First-principles data

We ran r2SCAN on orthorhombic Mg2Cu5Ga4 (Fmmm, No. 69) and found that its avg. Bader vol. (Mg) is 7.0 Å³, its avg. Bader vol. (Cu) is 16.8 Å³ and its avg. Bader vol. (Ga) is 19.0 Å³.
When tetragonal GaSb2O6 (P42/mnm, No. 136) is calculated with r2SCAN, the avg. Bader vol. (Ga) is 7.4 Å³, the avg. Bader vol. (Sb) is 10.4 Å³ and the avg. Bader vol. (O) is 12.8 Å³.
When tetragonal Pd5SbSe2 (I4/mmm, No. 139) is calculated with r2SCAN+rVV10, the avg. Bader vol. (Pd) is 16.6 Å³, the avg. Bader vol. (Sb) is 16.9 Å³ and the avg. Bader vol. (Se) is 23.5 Å³.
We ran r2SCAN on monoclinic La3Ni7Ga4 (C2/m, No. 12) and found that its avg. Bader vol. (La) is 20.4 Å³, its avg. Bader vol. (Ni) is 15.1 Å³ and its avg. Bader vol. (Ga) is 16.7 Å³.
When Cu12Sb4S13 tetrahedrite is calculated with r2SCAN, the avg. Bader vol. (Cu) is 13.7 Å³, the avg. Bader vol. (Sb) is 23.4 Å³ and the avg. Bader vol. (S) is 22.2 Å³.
When orthorhombic CsEuZnSe3 (Cmcm, No. 63) is calculated with r2SCAN+rVV10, the avg. Bader vol. (Cs) is 38.0 Å³, the avg. Bader vol. (Eu) is 18.4 Å³, the avg. Bader vol. (Zn) is 14.6 Å³ and the avg. Bader vol. (Se) is 37.8 Å³.
When orthorhombic Ba2Cu5Al5 (Amm2, No. 38) is calculated with r2SCAN, the avg. Bader vol. (Ba) is 26.6 Å³, the avg. Bader vol. (Cu) is 22.3 Å³ and the avg. Bader vol. (Al) is 12.9 Å³.
When KLiP2O6 (P21/c) is calculated with r2SCAN, the avg. Bader vol. (K) is 20.9 Å³, the avg. Bader vol. (Li) is 3.1 Å³, the avg. Bader vol. (P) is 2.9 Å³ and the avg. Bader vol. (O) is 18.0 Å³.